{"compound": "orthorhombic Y2AlSb", "space_group": "Amm2", "method": "r2SCAN+rVV10", "reflectance trough wavelength [nm]": 570, "reflectivity at the dip [%]": 37}
{"compound": "orthorhombic CaNiSi2", "space_group": "Cmcm", "method": "PBEsol+DMFT", "largest local d moment surviving at long times in the paramagnet [μ_B]": 0.028, "maximum short-time (τ = 0) d-shell moment [μ_B]": 0.950, "m*/m_band": 1.068}
{"compound": "rhombohedral Ge4CuSSe4", "space_group": "R3m", "method": "DFT-r2SCAN", "remark": "doubtful: it relaxed to a cell whose proportions differ from the given one's by over 8%", "E_f [eV per atom]": -0.17}
{"compound": "orthorhombic Ra(BF4)Cl", "space_group": "Pmn21", "method": "DFT-r2SCAN", "r2SCAN-calculated gap in the absence of spin-orbit effects [eV]": 6.34}
{"compound": "orthorhombic Au2InGe3As", "space_group": "Pmma", "method": "DFT-r2SCAN", "volume per atom [Å³ per atom]": 22.8}
{"compound": "ScNiGa5", "space_group": "P4/mmm", "method": "DFT-HSE06", "single-crystal elastic constant C33 [GPa]": 187.9, "single-crystal elastic constant C44 [GPa]": 35.61, "Hill-averaged Poisson ratio": 0.280, "aggregate compressional wave velocity V_P [km s⁻¹]": 4.910, "speed of sound (shear waves, polycrystal) [km s⁻¹]": 2.714, "Debye temperature Θ_D from the average sound velocity [K]": 356.4}
{"compound": "tetragonal AgIn3As2S2", "space_group": "P-4m2", "method": "r2SCAN+rVV10", "remark": "may be too low, without LO-TO splitting", "highest lattice vibrational frequency [cm-1]": 305}
{"compound": "orthorhombic ruthenium tetracarbonyl", "space_group": "Ibam", "system": "vacancy on the C sublattice, site 8j at 0.26 0.94 0, in the growth that favours it most", "method": "r2SCAN+rVV10 with HSE06 band edges", "formation energy in the +2 charge state with the Fermi level at the valence band maximum [eV]": 2.32, "formation energy in the +1 charge state with the Fermi level at the valence band maximum [eV]": 1.53, "formation energy in the 0 charge state with the Fermi level at the valence band maximum [eV]": 1.37, "formation energy in the -1 charge state with the Fermi level at the valence band maximum [eV]": 2.54, "formation energy in the -2 charge state with the Fermi level at the valence band maximum [eV]": 4.48}